Simulation summary

| Crystal | Symmetry | Functional | Result |
|---|---|---|---|
| In$_2$O$_3$ | Pbcn, No. 60 | PBE | volume of the unit cell (Z = 4) 257.1 Å³ |
| LiNiO$_2$ | P2$_1$/c, No. 14 | r2SCAN | conventional cell volume (8 atoms) 66.69 Å³ |
| AcNbO$_4$ | I4$_1$/a, No. 88 | r2SCAN | cell volume V (Z = 4) 367.4 Å³ |
| La$_3$ZnN | Pm$\bar{3}$m, No. 221 | r2SCAN | unit cell volume (5 atoms) 131.1 Å³ |
| Ag$_2$Hg$_2$PdF$_{18}$ | P$\bar{3}$, No. 147 | r2SCAN+rVV10 | unit cell volume (Z = 1) 311.9 Å³ |
| InAl3N2As2 | P3m1 | PBEsol | unit cell volume 138.6 Å³; number of atoms in the cell 8 |
| SrCaN12 | F222 | SG4 | unit cell volume 784.6 Å³; number of atoms in the cell 56; volume per atom 14.01 Å³ |
| Ag$_5$InF$_8$ | C2/m, No. 12 | r2SCAN | unit cell volume (Z = 2) 438.2 Å³ |
| InAl | Cmcm, No. 63 | GAM | unit cell volume 167.0 Å³; number of formula units Z 4 |
| Pt$_4$Ge$_8$P | P4mm, No. 99 | r2SCAN | cell volume V (13 atoms) 246.7 Å³ |
| BaAgGaSn$_2$ | I4mm, No. 107 | PBEsol | unit-cell volume 257.3 Å³; number of formula units Z 2 |
| BaCdO$_2$ | P3$_1$21, No. 152 | r2SCAN | unit cell volume (12 atoms) 235.2 Å³ |
| RbNaHfTe$_3$ | C2/c, No. 15 | r2SCAN+rVV10 | conventional cell volume (Z = 4) 879.6 Å³ |
| AgInSnSe$_4$ | I$\bar{4}$, No. 82 | r2SCAN+rVV10 | unit-cell volume 389.2 Å³; number of formula units Z 2 |
| WO$_3$ | P6mm, No. 183 | r2SCAN+D4 | unit-cell volume 181.3 Å³; number of formula units Z 3 |
| Ag$_4$Al | Immm, No. 71 | PBEsol | volume of the unit cell 163.3 Å³; number of atoms in the cell 10 |